Within DFT (r2SCAN), crystalline Nb3TaC4 on amorphous HfO2 (remark: a learned potential made the glass) is found to have a metal work function after separation from the dielectric of 3.649 eV and a rigid work of separation of 1.681 J m-2.